First-principles data

Calculations on B19′ TiNi with rev-vdW-DF2 yield a conventional cell volume (4 atoms) of 54.36 Å³.